Computed values

* MgV2Se4 (I4_1/amd, #141): r2SCAN energy of formation -1.1 eV per atom
* MnPdAs (P-62m), double counting: fixed, kelvin: 600: PBEsol+DMFT at 600 K with a fixed double counting magnetic ions' share of the states at the poorer edge of the gap by DMFT, taken as 0 if there is no gap or a wide band sets it 0.0 %